DFT results

* orthorhombic CuPtCo4 [Pmm2]: DFT-PBEsol unit cell volume (Z = 1) 68.80 Å³
* Co2NiCu [P21/m]: PET-OMat-S (machine-learned potential) unit cell volume (Z = 2) 88.41 Å³, volume per atom 11.05 Å³
* monoclinic ordered Rb0.5K1.5ZnSe2 [Cm]: r2SCAN+D3(BJ) cell volume V (20 atoms) 587.0 Å³, volume per atom 29.35 Å³
* tetragonal InKCs2Br4 [I4/mmm]: PET-OMAD-S (machine-learned potential) conventional cell volume 657.1 Å³, number of formula units Z 2, volume per atom 41.07 Å³
* orthorhombic CuCo3Zr4 [Pmm2]: DFT (r2SCAN) conventional cell volume (8 atoms) 133.2 Å³, volume per atom 16.65 Å³
* tetragonal Rh2FeV [P4/mmm]: DFT (r2SCAN) unit cell volume 53.24 Å³, number of atoms in the cell 4, volume per atom 13.31 Å³
* orthorhombic PdCo2RuSi8 [Pmmm]: DFT-PBEsol unit cell volume 165.3 Å³, number of formula units Z 1
* rhombohedral LuBS3 [R-3c]: DFT (LDA) conventional cell volume (hexagonal axes) 593.2 Å³, number of formula units Z 6
* rocksalt GeSe [Fm-3m]: DFT-PBEsol cell volume 171.8 Å³, number of formula units Z 4
* orthorhombic MnLa2O2Se2 [Ibam]: DFT (r2SCAN) volume of the conventional unit cell 601.4 Å³, number of atoms in the cell 28
* rhombohedral TaEuSr2O6 [R-3]: DFT (r2SCAN) unit cell volume (hexagonal axes, 30 atoms) 435.3 Å³
* cubic TiSiO4 [F-43m]: hybrid DFT (HSE06) unit cell volume (24 atoms) 487.5 Å³, volume per atom 20.31 Å³
* triclinic W11VO33 [P1]: r2SCAN+U cell volume 619.2 Å³, number of formula units Z 1
* fluorite-type LaH2 [Fm-3m]: DFT (r2SCAN) volume of the unit cell 181.9 Å³, number of atoms in the cell 12
* monoclinic ordered CsCdBr0.5Cl2.5 [Cm]: DFT (LDA) unit-cell volume 552.7 Å³, number of atoms in the cell 20, volume per atom 27.63 Å³
* rhombohedral Sc2O3 [R-3]: DFT-PBEsol unit cell volume (hexagonal axes) 366.1 Å³, number of formula units Z 6
* rhombohedral ordered Ga1.5In0.5O3 [R3]: MACE-MPA-0 (machine-learned potential) conventional cell volume (hexagonal axes) 322.0 Å³, number of atoms in the cell 30
* trigonal Hg6S3Se2Te [P31m]: Stillinger-Weber (force field) unit cell volume 328.6 Å³, number of formula units Z 1, volume per atom 27.38 Å³
* rock-salt HgSe [Fm-3m]: DFT (r2SCAN) unit cell volume 189.1 Å³, number of atoms in the cell 8, volume per atom 23.64 Å³
* tetragonal V3MgO4 [I4/mmm]: DFT (r2SCAN) unit cell volume 156.3 Å³, number of atoms in the cell 16
* orthorhombic NiCoGeSi [Pmc2_1]: SevenNet-0 (machine-learned potential) unit cell volume (8 atoms) 101.3 Å³, volume per atom 12.66 Å³
* tetragonal BSi2As [I-42d]: DFT-PBEsol unit cell volume (Z = 4) 258.5 Å³
* orthorhombic Zn2CuPd6 [Fmmm]: DFT-PBEsol unit cell volume 497.1 Å³, number of atoms in the cell 36
* rhombohedral AlLuLaScO6 [R3]: SevenNet-l3i5 (machine-learned potential) volume of the unit cell (hexagonal axes, Z = 3) 362.9 Å³